First-principles data

Cu₅Zn₂O₈ [Immm, no. 71] was studied in r²SCAN, where its cell volume V equals 371.1 Å³ and its number of atoms in the cell equals 30.
SrAl₄SnO₂(BO₃)₄ [P1̄, no. 2] was studied in r²SCAN, where its unit cell volume equals 588.5 Å³ and its number of formula units Z equals 2.
Within r2SCAN+rVV10, Hg3Tl6SeS2 [C2/m] is found to have a unit-cell volume (Z = 2) of 711.1 Å³.
Na₅Gd₄Si₄O₁₆F [I4̄, no. 82] was studied in r²SCAN, where its unit cell volume (Z = 2) equals 743.4 Å³ and its volume per atom equals 12.39 Å³.
Within PBE+D3, Ba₄Cu₃Ge₂₀ clathrate is found to have a unit cell volume (Z = 2) of 1214 Å³.
Within GGA-PBEsol, ordered K₂SiAs₀.₅P₁.₅ [Cm, no. 8] is found to have a unit cell volume of 542.2 Å³ and a number of atoms in the cell of 20.
Within LDA, ordered GeSe₀.₂₅Te₀.₇₅ [Cmmm, no. 65] is found to have a unit cell volume of 383.0 Å³ and a number of atoms in the cell of 16.
SrMg₅Se₆ [C2/m, no. 12] was studied in GGA-PBEsol, where its volume of the unit cell (Z = 2) equals 523.9 Å³ and its volume per atom equals 21.83 Å³.
Within LDA, SbAsP₆ [R3, no. 146] is found to have a volume of the conventional unit cell (hexagonal axes, Z = 3) of 488.1 Å³.
C21H16O [P-1] was studied in r2SCAN+rVV10, where its unit cell volume (Z = 2) equals 706.8 Å³ and its volume per atom equals 9.300 Å³.
Within GGA-PBEsol, Mo₂CrSi₂ [P4/mbm, no. 127] is found to have a volume of the conventional unit cell (10 atoms) of 135.7 Å³.
CsCdTlCl₆ [P312, no. 149] was studied in PET-MAD-S 1.6 (machine-learned potential), where its cell volume V (9 atoms) equals 312.8 Å³.
Ca6VO8 [Fm-3m] was studied in r²SCAN, where its unit-cell volume equals 828.6 Å³, its number of atoms in the cell equals 60 and its volume per atom equals 13.81 Å³.
Within r2SCAN+D3(BJ)-ATM, La₄PtO₈ [Cmmm, no. 65] is found to have a cell volume (Z = 2) of 373.9 Å³.
Heusler MnCo₂Sb was studied in HSE06, where its volume of the unit cell equals 214.8 Å³ and its number of atoms in the cell equals 16.
Within r²SCAN, Ge₁₁C₃ [Cm, no. 8] is found to have a unit cell volume of 493.4 Å³ and a number of formula units Z of 2.